r²SCAN shifted to the HSE06 gap gives ZrNa2Ge2O7 (space group P-1) a refractive index for 589 nm light polarised at an angle of 16° to the b-axis of 1.73, a refractive index (589 nm, 26° from c) of 1.76 and a refractive index for 589 nm light polarised at an angle of 27° to the a-axis of 1.78.

M06-SX predicts that Al2GaP2As (space group P3m1) has a computed band gap of 2.11 eV.